Al3PN2 (space group P3m1); PBE; unit cell volume: 80.87 Å³; number of atoms in the cell: 6